DFT results

Crystal; Space group; System; Theory; Remark; Result
hexagonal NiSe; P63/mmc; (10-10) surface, ending in Se over 2 Ni, from the bulk band edges; r²SCAN; -; surface electron affinity 5.35 eV
Sm2SCl4(311) slab; C2/c; terminated by 2 Cl, with SCl beneath, from the bulk band edges; HSE06; 4f levels left out; surface electron affinity 3.35 eV
Tl6TeO6(01-12) slab; R-3; TlO-terminated, with Tl beneath, from the bulk band edges; r²SCAN; -; surface electron affinity 2.71 eV
La2Ti2SiO9(11-2) slab; C2/m; O-terminated, with O and 2 O beneath, from the bulk band edges; HSE06; -; surface electron affinity 3.21 eV
β-selenium dioxide(010) slab; Pmc21; O-terminated, with SeO beneath, from the bulk band edges; r2SCAN+rVV10; -; surface electron affinity 4.51 eV
Cu2MgGeTe4(110) slab; I-42m; Te-terminated, with 2 Cu beneath, from the bulk band edges; r2SCAN+rVV10; -; surface electron affinity 5.00 eV
KHgSbS3(111) slab; C2/c; S-terminated, with Hg beneath, from the bulk band edges; r2SCAN+rVV10; -; surface electron affinity 2.98 eV
AgBSe2; P-1; sheet, 2 layers; r2SCAN+D3(BJ); -; surface electron affinity 4.12 eV
Cs2LaAgI6; -; (10-10) film, about 7 Å thick, with Cl for the outermost I; PBEsol; -; electron affinity 2.19 eV
Cs4TlSbCl12(110) slab; I41/amd; terminated by a half-occupied layer of Cl, with 2 Cl, 2 Cs, TlSbCl4, 2 Cs, 2 Cl and 4 Cl beneath, from the bulk band edges; r2SCAN+rVV10; -; surface electron affinity 5.87 eV
KAg2SbSe4(100) slab; I-42m; 17.5 Å thick; PBEsol; -; surface electron affinity 4.31 eV
lanthanum diarsenide (LaAs2); P21/c; (12-1) surface, La-terminated, with LaAs3 beneath, from the bulk band edges; HSE06; -; surface electron affinity 3.32 eV
AgBi3O2(PO4)2; P1; (001) surface, ending in Ag over O, from the bulk band edges; HSE06; -; surface electron affinity 2.43 eV
strontium oxychloride (Sr4OCl6); P63mc; (11-20) surface, terminated by Cl (out of SrCl2), with SrCl (out of SrCl2) and Sr2OCl2 beneath, from the bulk band edges; HSE06; -; surface electron affinity 1.24 eV
Ti2VO6(101) slab; P42/mnm; terminated by a half-occupied layer of V, with O beneath, from the bulk band edges; r2SCAN+U; -; surface electron affinity 5.25 eV
Zr2O(PO4)2; Cmce; (100) surface, ending in 2 O over Zr2O5P2, from the bulk band edges; r²SCAN; -; surface electron affinity 3.29 eV